{"compound": "orthorhombic RbMnPuS3", "space_group": "Cmcm, no. 63", "method": "r2SCAN+rVV10", "electron density-of-states effective mass [m₀]": 1.8, "effective density of states at the conduction band edge at 300 K [cm⁻³]": 6.1e+19, "CB1–CB2 separation within the CBM spin channel [eV]": 0.05, "ΔE from CBM to opposite-spin CBM [eV]": 1.50, "valence-band hole effective mass [m₀]": 1.1, "valence-band density-of-states effective mass [m₀]": 1.5}
{"compound": "YAgSnS3", "space_group": "P21/m", "method": "r2SCAN meta-GGA", "electron density-of-states effective mass [m₀]": 0.78, "effective density of states at the conduction band edge at 300 K [cm⁻³]": 1.7e+19, "spacing of the two lowest CBs [eV]": 0.60, "valence-band hole effective mass [m₀]": 0.80, "valence-band density-of-states effective mass [m₀]": 2.3, "valence band effective density of states Nv at 300 K [cm⁻³]": 8.9e+19}
{"compound": "tetragonal CsLi2BaBr5", "space_group": "P4/mmm, no. 123", "method": "r2SCAN+rVV10", "electron density-of-states effective mass [m₀]": 0.79, "effective density of states at the conduction band edge at 300 K [cm⁻³]": 1.8e+19, "spacing of the two lowest CBs [eV]": 0.51, "valence-band hole effective mass [m₀]": 1.7, "valence-band density-of-states effective mass [m₀]": 5.3, "valence band effective density of states Nv at 300 K [cm⁻³]": 3.1e+20}
{"compound": "monoclinic BaGe3Se4", "space_group": "Pm, no. 6", "method": "r2SCAN+rVV10", "electron density-of-states effective mass [m₀]": 0.53, "effective density of states at the conduction band edge at 300 K [cm⁻³]": 9.7e+18, "spacing of the two lowest CBs [eV]": 0.59, "valence-band hole effective mass [m₀]": 1.1, "valence-band density-of-states effective mass [m₀]": 1.0, "valence band effective density of states Nv at 300 K [cm⁻³]": 2.6e+19}
{"compound": "C12H16Cu3N16O2", "space_group": "C2/m", "method": "r2SCAN+rVV10", "electron density-of-states effective mass [m₀]": 17, "effective density of states at the conduction band edge at 300 K [cm⁻³]": 1.7e+21, "CB1–CB2 separation within the CBM spin channel [eV]": 2.08, "valence-band hole effective mass [m₀]": 29, "valence-band density-of-states effective mass [m₀]": 20, "valence band effective density of states Nv at 300 K [cm⁻³]": 2.3e+21}
{"compound": "orthorhombic BaCaZnF6", "space_group": "Imma, no. 74", "method": "r2SCAN meta-GGA", "electron density-of-states effective mass [m₀]": 0.54, "effective density of states at the conduction band edge at 300 K [cm⁻³]": 1e+19, "spacing of the two lowest CBs [eV]": 1.28, "valence-band hole effective mass [m₀]": 2.2, "valence-band density-of-states effective mass [m₀]": 5.3, "valence band effective density of states Nv at 300 K [cm⁻³]": 3.1e+20}
{"compound": "trigonal RaZnPH", "space_group": "P3m1, no. 156", "method": "r2SCAN meta-GGA", "electron density-of-states effective mass [m₀]": 0.36, "effective density of states at the conduction band edge at 300 K [cm⁻³]": 5.5e+18, "spacing of the two lowest CBs [eV]": 2.27, "valence-band hole effective mass [m₀]": 0.84, "valence-band density-of-states effective mass [m₀]": 1.9, "valence band effective density of states Nv at 300 K [cm⁻³]": 6.6e+19}
{"compound": "monoclinic Ag3(PO4)2", "space_group": "P2_1/c, no. 14", "method": "r2SCAN meta-GGA", "electron density-of-states effective mass [m₀]": 2.3, "effective density of states at the conduction band edge at 300 K [cm⁻³]": 9e+19, "CB1–CB2 separation within the CBM spin channel [eV]": 0.00, "valence-band hole effective mass [m₀]": 3.8, "valence-band density-of-states effective mass [m₀]": 5.4, "valence band effective density of states Nv at 300 K [cm⁻³]": 3.2e+20}
{"compound": "monoclinic K2Y2USe6", "space_group": "C2/m, no. 12", "method": "r2SCAN+rVV10", "electron density-of-states effective mass [m₀]": 11, "effective density of states at the conduction band edge at 300 K [cm⁻³]": 9e+20, "CB1–CB2 separation within the CBM spin channel [eV]": 0.14, "valence-band hole effective mass [m₀]": 14, "valence-band density-of-states effective mass [m₀]": 8.1, "valence band effective density of states Nv at 300 K [cm⁻³]": 5.8e+20}
{"compound": "monoclinic Na3PdCr2Se6", "space_group": "C2/m, no. 12", "method": "r2SCAN meta-GGA", "electron density-of-states effective mass [m₀]": 1.7, "effective density of states at the conduction band edge at 300 K [cm⁻³]": 5.6e+19, "CB1–CB2 separation within the CBM spin channel [eV]": 0.15, "ΔE from CBM to opposite-spin CBM [eV]": 0.01, "valence-band hole effective mass [m₀]": 1.4, "valence-band density-of-states effective mass [m₀]": 1.6}
{"compound": "In3GaP4", "space_group": "P-43m", "method": "r2SCAN meta-GGA", "electron density-of-states effective mass [m₀]": 0.093, "effective density of states at the conduction band edge at 300 K [cm⁻³]": 7.1e+17, "spacing of the two lowest CBs [eV]": 0.75, "valence-band hole effective mass [m₀]": 0.51, "valence-band density-of-states effective mass [m₀]": 1.7, "valence band effective density of states Nv at 300 K [cm⁻³]": 5.5e+19}
{"compound": "Na2TlInO4", "space_group": "P2/m", "method": "r2SCAN meta-GGA", "electron density-of-states effective mass [m₀]": 0.29, "effective density of states at the conduction band edge at 300 K [cm⁻³]": 3.9e+18, "spacing of the two lowest CBs [eV]": 3.68, "valence-band hole effective mass [m₀]": 3.7, "valence-band density-of-states effective mass [m₀]": 8.4, "valence band effective density of states Nv at 300 K [cm⁻³]": 6.1e+20}